LiAlSiGeO₆ in P2, (010) biaxial strain, ε = -0.5% | HSE | maximum first-shell Li–neighbour separation r_max: 2.001 angstrom | (010) out-of-plane strain: 0.710 %